{"compound": "trigonal Mn4Si3", "space_group": "P-31m, #162", "method": "r2SCAN", "unit cell volume [Å³]": 434.7, "number of atoms in the cell": 35}
{"compound": "SrNdGaO4", "space_group": "Cmcm", "method": "rev-vdW-DF2", "cell volume V [Å³]": 367.6, "number of formula units Z": 4, "volume per atom [Å³]": 13.13}